When YIr2GeSi (P4/nmm) is calculated with r²SCAN, the absorption cross section per unit volume of a small sphere in water from 400 to 700 nm is 17 μm²/μm³ and the absorption cross section per unit volume of a small sphere in water from 700 to 1350 nm is 5.7 μm²/μm³.